{"compound": "LaMnSbO6", "space_group": "P312", "system": "(0001) plane strained biaxially by -2%", "method": "HISS", "computed energy band gap [eV]": 5.04}